Calculated properties

| compound | space group | method | result | experiment |
|---|---|---|---|---|
| Rb₂AsCl₅ | I4mm | HSE06 | computed smallest direct gap 4.35 eV | - |
| CaBe2AsP | Pnma | HSE06 | computed smallest direct gap 1.03 eV | - |
| Cs2Ca2BrCl5 | Amm2 | HSE06 | computed smallest direct gap 5.90 eV | - |
| EuMgPBr | P63mc | r2SCAN+rVV10 | computed smallest direct gap 0.38 eV | - |
| Ca₂CuO₃ | Immm | HSE06 | computed smallest direct gap 3.69 eV; D_calc 4.25 g/cm³ | density 4.21 g/cm³ (single crystal, X-ray density) |
| CaAu2O4 | I41/a | HSE06 | computed smallest direct gap 3.35 eV | - |
| KLiCoH₅ | Amm2 | HSE06 | computed smallest direct gap 3.25 eV | - |
| Na₂Ge₃P₃ | C2/m | HSE06 | computed smallest direct gap 2.07 eV | - |